1. monoclinic ZnCd$_{3}$S$_{2}$Se$_{2}$ (Cm, #8): CHGNet 0.3.0 (machine-learned potential) unit cell volume 420.6 Å³, number of formula units Z 2, volume per atom 26.29 Å³
2. monoclinic PbMgSSe (C2/m, #12): optB88-vdW cell volume 385.1 Å³, number of formula units Z 4, volume per atom 24.07 Å³
3. Yb2HfTa2C5 (P2/m): r²SCAN unit cell volume 257.8 Å³, number of atoms in the cell 20
4. Bi2IrO5 (C2/m): r2SCAN+rVV10 volume of the conventional unit cell 436.2 Å³, number of formula units Z 4
5. LaLu3S4F4 (Imm2): GGA-PBEsol conventional cell volume (Z = 2) 395.2 Å³
6. hexagonal AlRhZr (P$\bar{6}$2m, #189): HSE06 unit cell volume 153.0 Å³, number of formula units Z 3
7. monoclinic AlInLi$_{2}$SeS$_{3}$ (Cm, #8): r²SCAN cell volume 349.4 Å³, number of formula units Z 2
8. monoclinic Sn$_{3}$Si$_{2}$CGe$_{4}$ (C2, #5): GFN1-xTB (tight binding) unit cell volume 444.5 Å³, number of formula units Z 2
9. monoclinic Tl$_{2}$CaBr$_{4}$ (C2/m, #12): GGA-PBEsol cell volume (Z = 2) 465.3 Å³
10. cubic Ni$_{3}$CoSi$_{8}$ (Pm$\bar{3}$m, #221): MACE-MPA-0 (machine-learned potential) volume of the conventional unit cell 159.2 Å³, number of formula units Z 1
11. rhombohedral Zr$_{6}$CSn (R$\bar{3}$, #148): SevenNet-0 (machine-learned potential) cell volume V (hexagonal axes) 507.0 Å³, number of formula units Z 3
12. tetragonal Fe$_{2}$BaAs$_{2}$: SevenNet-l3i5 (machine-learned potential) cell volume (Z = 2) 200.7 Å³